First-principles data

r2SCAN gives AsBe2Ge2P3 (C2, no. 5) a magnetic moment of 0.00 μB per formula unit.
HSE06+D3 gives YZnCCl (P-3m1) a magnetic moment of 0.00 μB per formula unit.